vdW-DF3-opt2 gives NdVO4 in I41/amd a ΔEf of -3.2 eV atom⁻¹.